alpha-calcium digermanide was studied in r2SCAN, where its unit cell volume equals 140.7 Å³ and its number of atoms in the cell equals 6.
Within PBE, AgCuSn2 [P-6m2, hexagonal] is found to have a unit cell volume (Z = 2) of 172.3 Å³.
Within PBEsol, Cu3Pd [R-3m, rhombohedral] is found to have a unit cell volume (hexagonal axes) of 148.5 Å³ and a number of atoms in the cell of 12.
β1-trinickel silicide was studied in r2SCAN, where its unit cell volume (4 atoms) equals 41.60 Å³ and its volume per atom equals 10.40 Å³.
Cd2Zn2SeTe3 [Fmm2, orthorhombic] was studied in Stillinger-Weber (force field), where its unit cell volume equals 942.6 Å³, its number of atoms in the cell equals 32 and its volume per atom equals 29.45 Å³.
Within r2SCAN, MnFeRh2Te2 [P-4m2] is found to have a unit cell volume (Z = 1) of 115.3 Å³.
Within EAM (force field), Ta3Mo [Cmmm, orthorhombic] is found to have a unit cell volume (16 atoms) of 277.3 Å³.
Cr4Te3Se5 [R3, rhombohedral] was studied in PBEsol, where its unit cell volume (hexagonal axes, 36 atoms) equals 707.5 Å³ and its volume per atom equals 19.65 Å³.